DFT results

## L12 YPt3 (Pm-3m), -1% biaxial strain in the (001) plane
DFT (PBE) results
DOS within ~0.2 eV of E_F: 0.719 states/eV per atom
average Fermi velocity: 3.926 10⁵ m/s
strain energy: 2.676 meV atom⁻¹
mean in-plane stress σ_∥ (positive = tensile): -2.553 GPa

## tetragonal Ga2MnSrGe (P4/nmm, No. 129)
DFT (r2SCAN) results
net magnetization: 0.00 Bohr magnetons per atom

## orthorhombic Mn3AgRbSe4 (Cmm2, No. 35)
r²SCAN+rVV10 results
computed band gap E_g: 1.66 eV

## rhombohedral NaKTeO3 (R3, No. 146), wavelength: 1064
crystal optics for second-harmonic generation (r²SCAN+rVV10's bands, shifted to HSE06's gap) results
birefringence at 1064 nm: 0.043
minimum phase-matchable second-harmonic wavelength λ_SH: 397 nm

## rhombohedral ReCaF6 (R-3, No. 148)
DFT (r2SCAN) results
density ρ: 4.28 g/cm^3
formation energy with respect to competing phases: -42 meV atom⁻¹
E_coh per atom: 4.92 eV/atom

## cubic zinc sulphide, under an applied pressure of 5 GPa
revPBE+D3(BJ) results
computed band gap E_g: 2.54 eV
experiment: ZnS (zincblende, F-43m) at ambient pressure: band gap = 3.66 eV (300 K)

## hexagonal Ag3Ca3PAs2 (P-6, No. 174)
DFT (PBEsol) results
a-axis length: 7.037 Å
c: 4.218 Å
density ρ: 5.735 g/cm^3
⟨d_NN⟩: 2.752 Å
shortest center-to-vertex distance in the Ca coordination polyhedron: 2.927 Å
distance from calcium to the furthest atom in its first coordination sphere: 3.698 Å

## tetragonal Au3Rb7O2 (I4/mmm, No. 139)
r²SCAN+rVV10 results
net magnetization: 0.00 Bohr magnetons per atom

## α-aluminum oxide (R-3c, No. 167)
hybrid DFT (HSE06) results
formation energy from the elements: -3.15 eV/atom
experiment: formation enthalpy = -3.462 eV/atom (corundum, 293 K)

## rhombohedral YRbS2 (R-3m, No. 166), under biaxial strain of -3% in the (0001) plane, other dimensions fixed
DFT (PBEsol) results
computed minimum direct energy gap: 2.581 eV

## tetragonal ZnMgO2 (P4/mmm, No. 123), (110) biaxial strain, ε = +1.6%
DFT (PBEsol) results
a-axis length: 3.007 Å
c: 4.306 Å
density ρ: 5.192 g/cm^3
⟨d_NN⟩: 2.095 Å
shortest center-to-vertex distance in the Mg coordination polyhedron: 2.095 Å
distance from magnesium to the furthest atom in its first coordination sphere: 2.157 Å

## orthorhombic Fe2Na3O4 (C2221, No. 20)
DFT (r2SCAN) results
E_FM − E_min (minimum over collinear and non-collinear orders): 190 meV per magnetic atom